Compound; Space group; Functional; Reflectivity (450 nm) [%]; Reflectivity (550 nm) [%]; Reflectivity (633 nm) [%]; Reflectivity (650 nm) [%]
Mg5Ca3; Cmmm; DFT-r2SCAN; 66; 70; 71; 72
Ga2CuZr2; C2/m; DFT-r2SCAN; 43; 46; 49; 50
MgCo2Ga2; P4/mbm; DFT-r2SCAN; 48; 53; 56; 56
PtNi3Y2As4; P-4m2; DFT-r2SCAN; 47; 51; 51; 51
ordered LiAgAuIn0.5Al0.5; P-4m2; DFT-r2SCAN; 56; 60; 80; 82
Yb3Ge8; P-1; DFT-r2SCAN; 51; 49; 49; 49
AlAg3Sr; Cmcm; DFT-r2SCAN; 62; 70; 71; 71
La3SrO4Se3; Amm2; DFT-r2SCAN; 26; 32; 33; 33